r2SCAN predicts that tetragonal Ca2ZnBiN (P4/mmm) (for T = 300 K) (remark: metallic, and in good metals electrons carry most of the heat; the lattice part leaves out scattering by electrons, so may be too high) has a lattice thermal conductivity along the a axis of 3.8 W m-1 K-1, a κ_lat (b axis) of 3.8 W m-1 K-1 and a c-axis phonon thermal conductivity kph of 5.0 W m-1 K-1.
r2SCAN gives orthorhombic MgScGaO4 (Imma) (for T = 300 K) a lattice thermal conductivity along the a axis of 30 W m-1 K-1, a κ_lat (b axis) of 30 W m-1 K-1 and a c-axis phonon thermal conductivity kph of 28 W m-1 K-1.
r2SCAN gives delafossite CuRhO2 (R-3m) (at 600 K) a lattice thermal conductivity κL of 31 W m-1 K-1, a monoisotopic lattice thermal conductivity of 32 W m-1 K-1, a phonon thermal conductivity for a grain size of 100 nm of 19 W m-1 K-1, a phonon thermal diffusivity of 9.6 mm²/s, an isochoric volumetric heat capacity of 3.26 MJ/(m³ K) and a heat-capacity-weighted anharmonic linewidth (% of frequency) of 1.4.
r2SCAN predicts that orthorhombic FeSeS (Pmn2_1) (for T = 300 K) has a lattice thermal conductivity along the a axis of 34 W m-1 K-1, a κ_lat (b axis) of 25 W m-1 K-1 and a c-axis phonon thermal conductivity kph of 27 W m-1 K-1.